Computed values

Calculations on Rb2NaSc3F12 in R-3m with r²SCAN yield a r²SCAN energy gap without spin-orbit interaction of 7.05 eV.